First-principles data

Mg₂Ni₂Al (C2/c) | DFT (r2SCAN) | imaginary part of the interband dielectric function at 3 eV: 12 | imaginary part of the interband dielectric function at 5 eV: 4.8
Mn₄Fe₂Ga₃ (P-3m1) | DFT (r2SCAN) | imaginary part of the interband dielectric function at 3 eV: 12 | imaginary part of the interband dielectric function at 5 eV: 8.0